DFT results

compound, symmetry, theory, resistivity times mean free path along worst axis [×10⁻¹⁶ Ω m²]
Hf3Pd4As4, Pm, DFT (r2SCAN), 358